Calculated properties

rMS-RPBEl run on orthorhombic OsB2 (space group Pmmn) finished: cell volume (Z = 2) = 55.02 Å³
Stillinger-Weber (force field) run on Cd₂HgS₅Zn₂ (space group R3m) finished: unit cell volume (hexagonal axes) = 681.5 Å³, number of atoms in the cell = 30
MACE-MPA-0 (machine-learned potential) run on MgHgH3F (space group Amm2) finished: unit cell volume = 151.5 Å³, number of atoms in the cell = 12, volume per atom = 12.63 Å³
r2SCAN+D4 run on B₂Ga₂O₇Sr (space group R32) finished: volume of the conventional unit cell (hexagonal axes) = 524.1 Å³, number of atoms in the cell = 36
r2SCAN run on MnFe (space group P4/mmm) finished: unit-cell volume = 20.34 Å³, number of atoms in the cell = 2
r2SCAN run on Cd₆SeTe₅ (space group P3m1) finished: cell volume = 410.1 Å³, number of formula units Z = 1, volume per atom = 34.17 Å³
r2SCAN run on CoGeLi₂S₄ (space group Pc) finished: unit cell volume = 317.3 Å³, number of atoms in the cell = 16
PET-OMAD-S+D3(BJ) (machine-learned potential) run on SrGeMoO6 (space group P312) finished: volume of the conventional unit cell (9 atoms) = 117.0 Å³, volume per atom = 13.00 Å³
MACE-MPA-0 (machine-learned potential) run on Al4Ga2SbAs5 (space group R3) finished: cell volume (hexagonal axes) = 881.9 Å³, number of atoms in the cell = 36, volume per atom = 24.50 Å³
SevenNet-l3i5 (machine-learned potential) run on GaSnSr₂ (space group Amm2) finished: unit cell volume (8 atoms) = 267.4 Å³
PET-OMat-S (machine-learned potential) run on CrCo2Ge (space group P4/mmm) finished: volume of the unit cell = 47.39 Å³, number of formula units Z = 1
EAM (force field) run on CoNi (space group R3̄m) finished: unit cell volume (hexagonal axes) = 66.18 Å³, number of atoms in the cell = 6